DFT results

Within r²SCAN, tetragonal Y5Ir2Pd (I4/mcm, #140) is found to have an average Bader volume per Y atom of 18.1 Å³, an average Bader volume per Ir atom of 32.2 Å³ and an average Bader volume per Pd atom of 38.7 Å³.
Within GGA-PBEsol, monoclinic YScIn2N4 (P2/m, #10) is found to have an εs of 47.7.
tetragonal Mg2Ir5PtB2 (P4/mbm, #127) was studied in r²SCAN, where its σ_abs/V for a small spherical nanoparticle in water at λ = 400–700 nm equals 14 μm²/μm³ and its σ_abs/V for a small spherical nanoparticle in water at λ = 700–1350 nm equals 4.1 μm²/μm³.
The (100) surface of SrCa3O4 (Cmmm) was studied in r²SCAN, where its E_surf equals 0.71 J m⁻².
monoclinic Ce2Ti2SiO9 (C2/m, #12) was studied in HSE06, where its max abs(m) in Ce atomic spheres equals 0.94 μ_B.
monoclinic AgAlTeS (Cc, #9) was studied in r2SCAN and r2SCAN+rVV10, where its εs equals 8.8.
cubic Sr3BiBr3 (Pm-3m, #221) was studied in LDA, where its electron effective mass m* equals 0.18 m_e.
Within r2SCAN+rVV10, amorphous Si73Al17Ge10 oxide (remark: a learned potential made the glass; the cells have voids; this method failed its lab check; its conductivities tend to be low) is found to have an Allen-Feldman thermal conductivity at 300 K of 0.862 W/m-K and a thermal diffusivity α at 300 K of 0.502 mm²/s.
La6Cu6O17 (P312) (at 300 K) was studied in r²SCAN, where its phonon frequency below which 50% of the heat is carried equals 45 cm⁻¹ and its phonon frequency below which 90% of the heat is carried equals 159 cm⁻¹.
Within Meep, on r2SCAN with the gap of HSE06, orthorhombic Bi2GeS4 (Pnma, #62) is found to have a wire grid polarizer contrast ratio at 365 nm of 38.6 dB and a wire-grid polarizer transmittance at 365 nm of 58 %.
Within r2SCAN with HSE06 band edges, interstitial La in La3AlO6 (Cmc21) is found to have a transition level ε(0/-) measured from the VBM of 5.50 eV and a transition level ε(0/-) measured down from the CBM of 0.30 eV.
hexagonal PdCu6Ga (P-6m2, #187) was studied in r²SCAN, where its Pd 4d orbital occupancy per atom equals 9.5, its centre of gravity of the occupied Pd 4d states with respect to the Fermi energy equals -3.12 eV, its Cu 3d orbital occupancy per atom equals 9.8, its centre of gravity of the occupied Cu 3d states with respect to the Fermi energy equals -3.02 eV, its Ga 4s orbital occupancy per atom equals 1.4 and its centre of gravity of the occupied Ga 4s states with respect to the Fermi energy equals -6.99 eV.